crystal  symmetry  method  magnetic moment per atom [μB/atom]
Sr₂YPdO₆  #14  DFT-r2SCAN  0.10
Zr₃SiO₈  #121  r²SCAN+rVV10  0.00
Ag₈CuAs₇Se₁₆  #2  r²SCANh  0.00
Fe₂(SeO₃)₃  #176  r²SCAN+U  0.00